Calculated properties

Formula  Symmetry  System  Method  Calculated band gap E_g [eV]
In5Ta5O4(CN2)F20  P2, No. 3  spin-unpolarized  HSE  3.71
BaGa6  P4/mmm, No. 123  -  HSE  0.00
CuFeHf2O6  P-1, No. 2  -  r²SCAN+U  1.09
UVSe3  Pnma, No. 62  -  HSE  1.17